Ti₃ZnAl [Cmcm, orthorhombic] by DFT (r2SCAN) => size of the Al NMR quadrupolar coupling CQ 10.8 MHz, maximum aluminum nuclear quadrupole resonance (NQR) frequency 3.24 MHz
NASICON-type NaZr₂(PO₄)₃ by DFT (r2SCAN) => size of the Zr NMR quadrupolar coupling CQ 5.38 MHz, maximum zirconium nuclear quadrupole resonance (NQR) frequency 1.61 MHz, Vzz(P) 0.54 ×10²¹ V/m², P-site field-gradient asymmetry parameter 0.00
Li2BaSiS4 [I-42m] by DFT (r2SCAN) => size of the S NMR quadrupolar coupling CQ 17.5 MHz, maximum sulfur nuclear quadrupole resonance (NQR) frequency 8.74 MHz
Sr₄ZnGa [P1̄, triclinic] by DFT (r2SCAN) => size of the Ga NMR quadrupolar coupling CQ 17.1 MHz, maximum gallium nuclear quadrupole resonance (NQR) frequency 9.19 MHz